Computed values

r2SCAN meta-GGA predicts that PdRhMg4La2 (Amm2) has an orbital-resolved DOS at E_F for La 5d (eV⁻¹ per La atom) of 1.08, an orbital-resolved DOS at E_F for La 4f (eV⁻¹ per La atom) of 0.11, an orbital-resolved DOS at E_F for Rh 4d (eV⁻¹ per Rh atom) of 0.34 and an orbital-resolved DOS at E_F for Pd 4d (eV⁻¹ per Pd atom) of 0.11.
r2SCAN meta-GGA gives RhGdSi (Pnma) an orbital-resolved DOS at E_F for Gd 5d (eV⁻¹ per Gd atom) of 0.52, an orbital-resolved DOS at E_F for Gd 4f (eV⁻¹ per Gd atom) of 0.028, an orbital-resolved DOS at E_F for Rh 4d (eV⁻¹ per Rh atom) of 0.37 and an orbital-resolved DOS at E_F for Si 3p (eV⁻¹ per Si atom) of 0.32.
r2SCAN meta-GGA gives InNi4La (F-43m) an orbital-resolved DOS at E_F for La 5d (eV⁻¹ per La atom) of 0.13, an orbital-resolved DOS at E_F for La 4f (eV⁻¹ per La atom) of 0.047, an orbital-resolved DOS at E_F for Ni 3d (eV⁻¹ per Ni atom) of 0.58, an orbital-resolved DOS at E_F for In 5s (eV⁻¹ per In atom) of 0.028 and an orbital-resolved DOS at E_F for In 5p (eV⁻¹ per In atom) of 0.24.
r2SCAN meta-GGA predicts that ZrPt9In2 (P4/mmm) has an orbital-resolved DOS at E_F for Zr 4d (eV⁻¹ per Zr atom) of 0.18, an orbital-resolved DOS at E_F for Pt 5d (eV⁻¹ per Pt atom) of 0.66, an orbital-resolved DOS at E_F for In 5s (eV⁻¹ per In atom) of 0.045 and an orbital-resolved DOS at E_F for In 5p (eV⁻¹ per In atom) of 0.053.
r2SCAN meta-GGA gives BiNi2LaAs (P4/nmm) an orbital-resolved DOS at E_F for As 4p (eV⁻¹ per As atom) of 0.18.
r2SCAN+rVV10 gives Ag2Na2Br5 (Ima2) an orbital-resolved DOS at E_F for Ag 4d (eV⁻¹ per Ag atom) of 0.48 and an orbital-resolved DOS at E_F for Br 4p (eV⁻¹ per Br atom) of 0.44.
r2SCAN meta-GGA predicts that Au4MgSr2Ge3 (P-4m2) has an orbital-resolved DOS at E_F for Sr 4d (eV⁻¹ per Sr atom) of 0.56, an orbital-resolved DOS at E_F for Au 5d (eV⁻¹ per Au atom) of 0.12, an orbital-resolved DOS at E_F for Ge 4s (eV⁻¹ per Ge atom) of 0.043 and an orbital-resolved DOS at E_F for Ge 4p (eV⁻¹ per Ge atom) of 0.52.
r2SCAN meta-GGA gives BaPtGe2Si (I4mm) an orbital-resolved DOS at E_F for Ba 5d (eV⁻¹ per Ba atom) of 0.20, an orbital-resolved DOS at E_F for Pt 5d (eV⁻¹ per Pt atom) of 0.23, an orbital-resolved DOS at E_F for Ge 4s (eV⁻¹ per Ge atom) of 0.048, an orbital-resolved DOS at E_F for Ge 4p (eV⁻¹ per Ge atom) of 0.33 and an orbital-resolved DOS at E_F for Si 3p (eV⁻¹ per Si atom) of 0.29.
r2SCAN meta-GGA gives Ga2Fe6C (P4/mmm) an orbital-resolved DOS at E_F for Fe 3d (eV⁻¹ per Fe atom) of 0.63, an orbital-resolved DOS at E_F for Ga 4s (eV⁻¹ per Ga atom) of 0.044, an orbital-resolved DOS at E_F for Ga 4p (eV⁻¹ per Ga atom) of 0.12 and an orbital-resolved DOS at E_F for C 2p (eV⁻¹ per C atom) of 0.070.
r2SCAN meta-GGA gives InAg3 (I4/mmm) an orbital-resolved DOS at E_F for Ag 4d (eV⁻¹ per Ag atom) of 0.044, an orbital-resolved DOS at E_F for In 5s (eV⁻¹ per In atom) of 0.086 and an orbital-resolved DOS at E_F for In 5p (eV⁻¹ per In atom) of 0.54.
r2SCAN meta-GGA predicts that Hf6CoGe2 (P-62m) has an orbital-resolved DOS at E_F for Hf 5d (eV⁻¹ per Hf atom) of 0.94, an orbital-resolved DOS at E_F for Co 3d (eV⁻¹ per Co atom) of 0.93, an orbital-resolved DOS at E_F for Ge 4s (eV⁻¹ per Ge atom) of 0.014 and an orbital-resolved DOS at E_F for Ge 4p (eV⁻¹ per Ge atom) of 0.22.
r2SCAN+U+rVV10 gives MnLiBr4 (P2/m) an orbital-resolved DOS at E_F for Mn 3d (eV⁻¹ per Mn atom) of 0.19 and an orbital-resolved DOS at E_F for Br 4p (eV⁻¹ per Br atom) of 0.19.
r2SCAN meta-GGA gives Ga9Ir3Zr2 (Cmcm) an orbital-resolved DOS at E_F for Zr 4d (eV⁻¹ per Zr atom) of 0.56, an orbital-resolved DOS at E_F for Ir 5d (eV⁻¹ per Ir atom) of 0.11, an orbital-resolved DOS at E_F for Ga 4s (eV⁻¹ per Ga atom) of 0.007 and an orbital-resolved DOS at E_F for Ga 4p (eV⁻¹ per Ga atom) of 0.045.
r2SCAN meta-GGA gives Ti8Al2C3N3 (P-3m1) an orbital-resolved DOS at E_F for Ti 3d (eV⁻¹ per Ti atom) of 0.66, an orbital-resolved DOS at E_F for Al 3p (eV⁻¹ per Al atom) of 0.15, an orbital-resolved DOS at E_F for C 2p (eV⁻¹ per C atom) of 0.039 and an orbital-resolved DOS at E_F for N 2p (eV⁻¹ per N atom) of 0.043.
r2SCAN meta-GGA gives CuLa4Ge3 (Pmm2) an orbital-resolved DOS at E_F for La 5d (eV⁻¹ per La atom) of 0.69, an orbital-resolved DOS at E_F for La 4f (eV⁻¹ per La atom) of 0.065, an orbital-resolved DOS at E_F for Cu 3d (eV⁻¹ per Cu atom) of 0.082, an orbital-resolved DOS at E_F for Ge 4s (eV⁻¹ per Ge atom) of 0.019 and an orbital-resolved DOS at E_F for Ge 4p (eV⁻¹ per Ge atom) of 0.22.
r2SCAN meta-GGA predicts that LaYSi (I4/mmm) has an orbital-resolved DOS at E_F for La 5d (eV⁻¹ per La atom) of 0.69, an orbital-resolved DOS at E_F for La 4f (eV⁻¹ per La atom) of 0.063, an orbital-resolved DOS at E_F for Y 4d (eV⁻¹ per Y atom) of 0.84 and an orbital-resolved DOS at E_F for Si 3p (eV⁻¹ per Si atom) of 0.14.
r2SCAN meta-GGA gives RhMg2Sc (P4mm) an orbital-resolved DOS at E_F for Sc 3d (eV⁻¹ per Sc atom) of 0.66 and an orbital-resolved DOS at E_F for Rh 4d (eV⁻¹ per Rh atom) of 0.36.
r2SCAN meta-GGA predicts that Pd9TiSb2 (P4/mmm) has an orbital-resolved DOS at E_F for Ti 3d (eV⁻¹ per Ti atom) of 0.99, an orbital-resolved DOS at E_F for Pd 4d (eV⁻¹ per Pd atom) of 0.40, an orbital-resolved DOS at E_F for Sb 5s (eV⁻¹ per Sb atom) of 0.036 and an orbital-resolved DOS at E_F for Sb 5p (eV⁻¹ per Sb atom) of 0.97.
r2SCAN meta-GGA gives Al5Ir3La (Pnma) an orbital-resolved DOS at E_F for La 5d (eV⁻¹ per La atom) of 0.53, an orbital-resolved DOS at E_F for La 4f (eV⁻¹ per La atom) of 0.081, an orbital-resolved DOS at E_F for Ir 5d (eV⁻¹ per Ir atom) of 0.38 and an orbital-resolved DOS at E_F for Al 3p (eV⁻¹ per Al atom) of 0.31.
r2SCAN+U predicts that CuCr2WO8 (Cmmm) has an orbital-resolved DOS at E_F for Cu 3d (eV⁻¹ per Cu atom) of 0.11, an orbital-resolved DOS at E_F for Cr 3d (eV⁻¹ per Cr atom) of 0.38, an orbital-resolved DOS at E_F for W 5d (eV⁻¹ per W atom) of 0.031 and an orbital-resolved DOS at E_F for O 2p (eV⁻¹ per O atom) of 0.12.
r2SCAN meta-GGA predicts that Cu6AuZn5 (Immm) has an orbital-resolved DOS at E_F for Cu 3d (eV⁻¹ per Cu atom) of 0.075, an orbital-resolved DOS at E_F for Au 5d (eV⁻¹ per Au atom) of 0.067 and an orbital-resolved DOS at E_F for Zn 3d (eV⁻¹ per Zn atom) of 0.007.
r2SCAN meta-GGA predicts that AgIr2La2 (Immm) has an orbital-resolved DOS at E_F for La 5d (eV⁻¹ per La atom) of 0.72, an orbital-resolved DOS at E_F for La 4f (eV⁻¹ per La atom) of 0.058, an orbital-resolved DOS at E_F for Ir 5d (eV⁻¹ per Ir atom) of 0.36 and an orbital-resolved DOS at E_F for Ag 4d (eV⁻¹ per Ag atom) of 0.076.
r2SCAN meta-GGA predicts that Hf3TiZn2 (P4/mmm) has an orbital-resolved DOS at E_F for Hf 5d (eV⁻¹ per Hf atom) of 0.74, an orbital-resolved DOS at E_F for Ti 3d (eV⁻¹ per Ti atom) of 0.81 and an orbital-resolved DOS at E_F for Zn 3d (eV⁻¹ per Zn atom) of 0.013.
r2SCAN meta-GGA predicts that Zn2Ca2Ge3 (Cmcm) has an orbital-resolved DOS at E_F for Ca 3d (eV⁻¹ per Ca atom) of 0.26, an orbital-resolved DOS at E_F for Zn 3d (eV⁻¹ per Zn atom) of 0.007, an orbital-resolved DOS at E_F for Ge 4s (eV⁻¹ per Ge atom) of 0.034 and an orbital-resolved DOS at E_F for Ge 4p (eV⁻¹ per Ge atom) of 0.20.
r2SCAN meta-GGA gives SrPdCu (Imma) an orbital-resolved DOS at E_F for Sr 4d (eV⁻¹ per Sr atom) of 0.28, an orbital-resolved DOS at E_F for Pd 4d (eV⁻¹ per Pd atom) of 0.082 and an orbital-resolved DOS at E_F for Cu 3d (eV⁻¹ per Cu atom) of 0.047.
r2SCAN meta-GGA predicts that In4Ag2Cu (C2/m) has an orbital-resolved DOS at E_F for Cu 3d (eV⁻¹ per Cu atom) of 0.076, an orbital-resolved DOS at E_F for Ag 4d (eV⁻¹ per Ag atom) of 0.053, an orbital-resolved DOS at E_F for In 5s (eV⁻¹ per In atom) of 0.11 and an orbital-resolved DOS at E_F for In 5p (eV⁻¹ per In atom) of 0.41.
r2SCAN meta-GGA gives Zn5NiY6 (Cmmm) an orbital-resolved DOS at E_F for Y 4d (eV⁻¹ per Y atom) of 0.96, an orbital-resolved DOS at E_F for Ni 3d (eV⁻¹ per Ni atom) of 0.34 and an orbital-resolved DOS at E_F for Zn 3d (eV⁻¹ per Zn atom) of 0.015.
r2SCAN meta-GGA gives HfGeS (P4/nmm) an orbital-resolved DOS at E_F for Hf 5d (eV⁻¹ per Hf atom) of 0.25, an orbital-resolved DOS at E_F for Ge 4s (eV⁻¹ per Ge atom) of 0.027, an orbital-resolved DOS at E_F for Ge 4p (eV⁻¹ per Ge atom) of 0.053 and an orbital-resolved DOS at E_F for S 3p (eV⁻¹ per S atom) of 0.029.
r2SCAN meta-GGA gives Pd9Al2Sb (P4/mmm) an orbital-resolved DOS at E_F for Pd 4d (eV⁻¹ per Pd atom) of 0.65, an orbital-resolved DOS at E_F for Al 3p (eV⁻¹ per Al atom) of 0.17, an orbital-resolved DOS at E_F for Sb 5s (eV⁻¹ per Sb atom) of 0.027 and an orbital-resolved DOS at E_F for Sb 5p (eV⁻¹ per Sb atom) of 0.28.
r2SCAN meta-GGA predicts that CaAlTeO6 (P-31c) has an orbital-resolved DOS at E_F for Ca 3d (eV⁻¹ per Ca atom) of 0.043, an orbital-resolved DOS at E_F for Al 3p (eV⁻¹ per Al atom) of 0.007, an orbital-resolved DOS at E_F for Te 5s (eV⁻¹ per Te atom) of 0.001, an orbital-resolved DOS at E_F for Te 5p (eV⁻¹ per Te atom) of 0.010 and an orbital-resolved DOS at E_F for O 2p (eV⁻¹ per O atom) of 0.80.
r2SCAN meta-GGA predicts that Al3In4AgSr2 (P-4m2) has an orbital-resolved DOS at E_F for Sr 4d (eV⁻¹ per Sr atom) of 0.29, an orbital-resolved DOS at E_F for Ag 4d (eV⁻¹ per Ag atom) of 0.055, an orbital-resolved DOS at E_F for In 5s (eV⁻¹ per In atom) of 0.046, an orbital-resolved DOS at E_F for In 5p (eV⁻¹ per In atom) of 0.28 and an orbital-resolved DOS at E_F for Al 3p (eV⁻¹ per Al atom) of 0.21.
r2SCAN meta-GGA gives Al3Mo4Ti2C3 (C2/c) an orbital-resolved DOS at E_F for Ti 3d (eV⁻¹ per Ti atom) of 0.54, an orbital-resolved DOS at E_F for Mo 4d (eV⁻¹ per Mo atom) of 0.82, an orbital-resolved DOS at E_F for Al 3p (eV⁻¹ per Al atom) of 0.11 and an orbital-resolved DOS at E_F for C 2p (eV⁻¹ per C atom) of 0.075.